Simulation summary

| Compound | Symmetry | Method | Result |
|---|---|---|---|
| Zr3TiN4O2 | Cm | r2SCAN+rVV10 | cell volume V 260.5 Å³; number of formula units Z 2 |
| Pt2CoAl4 | P4/mmm | HISS | unit cell volume (7 atoms) 104.2 Å³ |
| Sr4Mg3Al | P4/mmm | r²SCAN | unit cell volume (Z = 1) 282.2 Å³ |
| L12 ScGa3 | Pm-3m | CHGNet 0.3.0 (machine-learned potential) | volume of the conventional unit cell 70.33 Å³; number of formula units Z 1 |